compound  space group  functional  minimum center-to-center spacing of two waveguides at a wavelength of 1310 nm [nm]
SrCuScS3  Cmcm, #63  MPB, on r2SCAN with the gap of HSE06  1305